First-principles data

[r²SCAN] ZrRh3Ge2 in No. 26: total spin moment = 0.00 μB/formula unit
[r²SCAN] InAsO4·H2O in No. 2: total spin moment = 0.00 μB/formula unit
[HSE06] TiCu3 in No. 221: net magnetic moment = 2.56 μB per formula unit
[HSEsol] Y2MnS4 in No. 227 (remark: other calculations of this phase find no net moment): net moment = 5.00 μB/formula unit
[r²SCAN] Ca3YbLu2Nb2O12 in No. 1: magnetic moment per formula unit = 0.00 μB
[r²SCAN] calcium silicon nitride in No. 64: total magnetic moment per formula unit = 0.00 μB
[r²SCAN+rVV10] NiMn2TiO6 in No. 146: total magnetic moment = 4.0 μB per formula unit
[r²SCAN+U+rVV10] Fe2(SeO3)3 in P1: magnetic moment per formula unit = 0.00 μB
[optB86b-vdW] LaSiBr in No. 164: magnetic moment per formula unit = 0.00 μB
[r²SCAN] NiPtS2 in No. 53: net moment per formula unit = 0.00 μB
[r²SCAN] MgAlSiAs3 in C2221: magnetic moment = 0.00 μB per formula unit
[r²SCAN+rVV10] Pd3Se5Cl in No. 157: net magnetic moment per formula unit = 0.00 μB
[r²SCAN] NpCuAsH in No. 129: total spin moment = 0.00 μB per formula unit
[r²SCAN0] lutetium manganite in No. 185: total spin moment per formula unit = 1.33 μB
[HSEsol] IrCo2PdGa4 in No. 5 (remark: another spin order may be lower): magnetic moment per formula unit = 2.90 μB
[LDA] YGe3 in No. 63: total spin moment per formula unit = 0.00 μB
[r²SCAN] Al7O9N in C2/m: total spin moment = 0.00 μB/formula unit
[LDA] MnSSe in No. 10 (remark: another spin order may be lower): total magnetic moment = 2.62 μB per formula unit
[HSE06] NaCa2AgAs2 in No. 26: magnetic moment = 0.00 μB per formula unit
[r²SCAN+rVV10] Y2C2HCl in Cm: total magnetic moment = 0.00 μB/formula unit
[r²SCAN] CsNa3Se2 in No. 166: total magnetic moment = 0.00 μB/formula unit
[r²SCAN] NaCuS2 in No. 66: magnetic moment per formula unit = 0.00 μB
[r²SCAN] SrIrSi in No. 129: magnetic moment = 0.00 μB/formula unit
[BEEF-vdW] Mn3Fe3PtCo in No. 99 (remark: doubtful; another spin order may be lower): net moment = 5.62 μB/formula unit
[r²SCAN] BaSr2RuO6 in P21/c: magnetic moment = 2.0 μB/formula unit
[r²SCAN] LuSc2TcC4 in No. 71: net moment per formula unit = 0.00 μB
[PBEsol] CuCo in No. 166 (remark: doubtful; other calculations of this phase find no net moment): net magnetic moment = 1.51 μB/formula unit
[HISS] MnCoNiZn in F-43m: total spin moment = 6.24 μB per formula unit
[rev-vdW-DF2] bismuth selenide in No. 165: magnetic moment = 0.00 μB/formula unit
[PBE] Co4Fe2InGe in No. 129 (remark: another spin order may be lower): total spin moment = 10.86 μB per formula unit
[r²SCAN+D4] MoOCl2 in C2/m (remark: in its own antiferromagnetic order): total spin moment per formula unit = 0.00 μB
[WC] Ti2NbVO8 in No. 71 (remark: another spin order may be lower): total spin moment = 1.98 μB per formula unit